{"compound": "Fe2VSn", "space_group": "Fm-3m", "method": "B3LYP", "remark": "in its own antiferromagnetic order", "total spin moment per formula unit [μB]": 0.00}
{"compound": "GdRhSi", "space_group": "Pnma", "method": "r²SCAN", "remark": "the magnetic order is undecided", "total spin moment per formula unit [μB]": 7.3}
{"compound": "α-MnAs", "space_group": "P63/mmc", "method": "LAK", "total spin moment per formula unit [μB]": 3.89}
{"compound": "FeNbF6", "space_group": "P-1", "method": "r2SCAN+U", "total spin moment per formula unit [μB]": 3.00}
{"compound": "CePt2", "space_group": "Fd-3m", "method": "LAK", "total spin moment per formula unit [μB]": 1.11}
{"compound": "AlZrF6", "space_group": "P-1", "method": "r²SCAN", "total spin moment per formula unit [μB]": 1.00}
{"compound": "HgCdO2", "space_group": "I-42d", "method": "r²SCAN", "total spin moment per formula unit [μB]": 0.00}
{"compound": "LiYCu2Al2", "space_group": "Cmmm", "method": "r²SCAN", "total spin moment per formula unit [μB]": 0.00}
{"compound": "Hf2Al4C5", "space_group": "R-3m", "method": "r²SCAN", "total spin moment per formula unit [μB]": 0.00}
{"compound": "Co2Br3Cl", "space_group": "P3m1", "method": "r2SCAN+rVV10", "total spin moment per formula unit [μB]": 0.00}
{"compound": "Mg7Zn3O10", "space_group": "P-6m2", "method": "HSE", "total spin moment per formula unit [μB]": 0.00}
{"compound": "AuSc7In8F48", "space_group": "R-3", "method": "r²SCAN", "remark": "the magnetic order is undecided", "total spin moment per formula unit [μB]": 2.00}